DFT results

| Formula | Symmetry | System | Method | Result |
|---|---|---|---|---|
| GdCuO$_2$(10-12) | P6$_3$/mmc | top layer a half layer of O, then a half layer of O and CuO | DFT-r2SCAN | Δz of surface O (positive away from the slab center) -0.31 Å |
| Sr$_2$BN$_2$F(2 1 0) | Pnma | top layer N, then F | DFT-r2SCAN | Δz of surface N (positive away from the slab center) -0.39 Å |
| Ca$_2$TiO$_4$(0 0 1) | Fddd | top layer 2 O, then Ca$_2$Ti | DFT-r2SCAN | Δz of surface O (positive away from the slab center) -0.12 Å |
| NbS2Cl2 | C2/m | (010) surface, ending in 2 Cl over Nb | r²SCAN+rVV10 | Δz of surface Cl (positive away from the slab center) 0.51 Å |
| Sr$_2$GaNbO$_6$(1 0 0) | I4/m | top layer 2 O, then Sr$_2$GaNbO$_2$ | DFT-r2SCAN | Δz of surface O (positive away from the slab center) -0.19 Å |
| zinc titanium nitride(1 1 0) | I-42d | top layer ZnTiN$_2$, then ZnTiN$_2$ | DFT-r2SCAN | Δz of surface N (positive away from the slab center) -0.04 Å; Δz of surface Zn (positive away from the slab center) -0.30 Å; Δz of surface Ti (positive away from the slab center) 0.02 Å |
| Ba$_5$P$_5$I$_3$(0 0 1) | C2/m | top layer I, then Ba, P and P | r²SCAN+rVV10 | Δz of surface I (positive away from the slab center) 0.14 Å |
| Ba$_4$Sn$_3$O$_{10}$(1 0 0) | I4/mmm | top layer Ba$_4$Sn$_3$O$_{10}$, then Ba$_4$Sn$_3$O$_{10}$ | DFT-r2SCAN | Δz of surface Ba (positive away from the slab center) -0.13 Å; Δz of surface Sn (positive away from the slab center) -0.06 Å |
| Sr$_3$Cu$_2$O$_5$(1 1 0) | Immm | top layer a half layer of O, then Sr$_3$Cu$_2$O$_3$ | DFT-r2SCAN | Δz of surface O (positive away from the slab center) -0.34 Å |
| Hf$_2$Ga$_3$(1 0 0) | Fdd2 | top layer HfGa, then Ga | DFT-r2SCAN | Δz of surface Hf (positive away from the slab center) -0.17 Å; Δz of surface Ga (positive away from the slab center) 0.05 Å |
| O3-sodium titanium disulfide(10-14) | R-3m | top layer S, then NaTi | DFT-r2SCAN | Δz of surface S (positive away from the slab center) 0.09 Å |
| C$_2$H$_{10}$Ga$_2$Ge$_4$N$_2$O$_{12}$(-1 1 1) | P-1 | top layer Ga, then O | r²SCAN+rVV10 | Δz of surface Ga (positive away from the slab center) -1.14 Å |